Calculated properties

Formula; Space group; Case; Method; MLIP activation barrier Ea for H₂ dissociation from the gas phase at MLIP-optimized geometries [eV]; Energy barrier for H₂(ads) dissociation from a machine learning force field (MLFF), with structures optimised by the same model [eV]
NdNiSn₂; Cmcm, No. 63; (131) slab; PET-MAD (on structures that it relaxed, not DFT); 0.00; 0.19